Computed values

We ran r2SCAN meta-GGA on Sn 3d in CuAl2-type FeSn₂ (reference: white tin, in space group 141) and found that its binding energy from the Fermi level is 485.19 eV, its binding energy shift is 0.29 eV, its initial state part of the shift is 0.08 eV and its screening part of the shift is 0.21 eV.
When Fe 2p in L12 Fe₃Ga in #221 (reference: LaFePO, in space group 129) is calculated with r2SCAN meta-GGA, the binding energy from the Fermi level is 707.27 eV, the binding energy shift is 0.47 eV, the initial state part of the shift is 0.28 eV and the screening part of the shift is 0.19 eV.
When C 1s in Ti₄CN₃ in #221 is calculated with HSE06 hybrid DFT, the binding energy from the Fermi level is 281.85 eV.